Formula	Space group	Case	Theory	Remark	Result
HfPdNiGa	F-43m	-	DFT (LDA)	-	lowest optical phonon at the zone centre (negative if imaginary) 94.14 cm⁻¹
Cu2GaAlS4	I-42m	-	hybrid DFT (HSE06)	-	formation energy -0.85 eV/atom
Ba4Nb2O9	P63/m	-	DFT (r2SCAN)	-	mean on site force constant (Ba) 99 N/m; mean on site force constant (Nb) 531 N/m; mean on site force constant (O) 167 N/m
hafnium oxide phosphate	Cmce	free carriers (electrons)	r2SCAN+SOC	-	highest power factor over relaxation time (300 K) 18 ×10¹⁰ W/(m K² s); highest power factor over relaxation time (600 K) 26 ×10¹⁰ W/(m K² s); highest power factor over relaxation time (900 K) 24 ×10¹⁰ W/(m K² s)
C10H8F5O4Re	P-1	-	r2SCAN+rVV10 shifted to the HSE06 gap	-	refractive index at long wavelengths 1.80; electronic permittivity 3.25; refractive index at 589 nm 1.86; birefringence at long wavelengths 0.209; birefringence at 589 nm 0.246; Abbe number 18
RbBiCl4	C2/c	-	r2SCAN+rVV10	-	density 3.54 g/cm³
RbAuCl4	C2/c	electrons	r2SCAN+SOC	The electrons are so heavy that they may hop rather than move in bands, which the calculation assumes	Seebeck coefficient at 600 K (doping 1e+18 per cm³) -800 μV/K; Seebeck coefficient at 600 K (doping 1e+19 per cm³) -602 μV/K; Seebeck coefficient at 600 K (doping 1e+20 per cm³) -403 μV/K; Seebeck coefficient at 600 K (doping 1e+21 per cm³) -199 μV/K
P63/mmc MoTe2(0001)/F-43m BeSe(111)A heterojunction	-	-	r2SCAN+rVV10 with HSE06 band edges	-	valence offset (film less substrate) -0.26 eV; conduction offset (film less substrate) -2.39 eV